Computed values

Q: What does HSEsol give for the (10-10) surface of ScRh4Ga3 (R-3m) (5.0 Å film) (remark: doubtful: it includes the strain energy of another functional's geometry)?
A: The surface energy σ is 2.16 J/m^2.

Task: estimate the HSE06 with spin–orbit coupling result for InTeS (P2$_1$/c).
Answer: Seebeck coefficient S of the undoped material at 300 K -125 uV/K, Seebeck coefficient S of the undoped material at 600 K -30 uV/K and Seebeck coefficient S of the undoped material at 900 K -15 uV/K

Task: estimate the r2SCAN+rVV10 result for Ag$_3$Ga$_3$SiSe$_8$ (P-4).
Answer: 4p orbital population per Se atom (occupied states) 4.6 and mean energy of the filled selenium 4p states measured from the valence band edge -2.77 eV

Task: estimate the DFT-PBEsol result for AlB$_4$N$_5$ (Imm2) (at 12 GPa).
Answer: V/N 6.5 Å^3/atom

Task: estimate the DFT-r2SCAN result for CoAs$_2$ (P2$_1$/c).
Answer: 1D u$_{rms}$(Co) at 298 K 0.057 Å and 1D u$_{rms}$(As) at 298 K 0.062 Å

Q: What does r2SCAN+rVV10 give for K$_2$NaCu$_2$Br$_6$ (C2/m)?
A: The formation energy per atom is -1.17 eV per atom.

Q: What does r2SCAN+rVV10 with HSE06 band edges give for a rhombohedral CuGaO$_2$ (01-12)/orthorhombic LaYO$_3$ (100) heterostructure?
A: The valence band step from LaYO$_3$ to CuGaO$_2$ is 1.34 eV and the conduction band step from LaYO$_3$ to CuGaO$_2$ is -2.57 eV.

Task: estimate the DFT-r2SCAN result for tetragonal NdFe4Al8 (I4/mmm).
Answer: density 4.99 g/cm^3, decomposition energy (negative if stable) -25 meV/atom and Fermi-level density of states 0.53 per eV per atom

Task: estimate the r2SCAN+U result for Ga3TiO6 (Cm).
Answer: V/N 10.6 Å^3/atom

Q: What does r2SCAN with spin–orbit coupling give for W$_2$CoRh (P4/mmm)?
A: The cobalt orbital moment m$_{orb}$ for S ∥ c is 0.093 μ_B.

Task: estimate the PBEsol with spin–orbit coupling result for YTiPt$_6$ (P4/mmm).
Answer: Tc with μ* = 0.10 0.00 K and Tc with μ* = 0.16 0.00 K

Task: estimate the DFT-PBEsol result for O substituting for F (2-fold site) in PdAgF4 (C2/c) (1 in 16).
Answer: average DOS within approximately ±0.4 eV of the Fermi level 0.420 states/eV per atom

Q: What does DFT-r2SCAN give for Zr$_2$NiGe$_2$PS (P4/nmm)?
A: The density is 6.54 g/cm^3, the decomposition energy (negative if stable) is 29 meV/atom, the cohesive energy is 5.38 eV per atom and the Fermi-level density of states is 0.40 per eV per atom.

Task: estimate the HSE06+D3(BJ) result for NiSe$_2$ (P-3m1) (-1.2% biaxial strain in the (0001) plane).
Answer: calculated band-gap energy 0.00 eV

Q: What does DFT-HSE06 give for the (001) K$_2$OsBr$_6$ surface (C2/m) (5.9 Å film)?
A: The calculated band-gap energy is 1.45 eV.

Task: estimate the r2SCAN+D3(BJ) result for HfS$_2$ (R-3m) (at 0.5 GPa).
Answer: wavenumber of the lowest-lying optical phonon at the Brillouin zone centre (negative if imaginary) 159.5 cm-1